Calculated properties

With r2SCAN, we obtain for Ti3VReNiO [I41md] a shear modulus of 100 GPa and a Young's modulus of 259 GPa. Calculations on In2SnO5 [Cmcm] with r2SCAN yield a shear modulus of 54.4 GPa, a Young's modulus of 147 GPa, a Poisson's ratio ν of 0.35, a mass density of 6.29 g/cm³, a K of 161 GPa and an A_U of 1.1.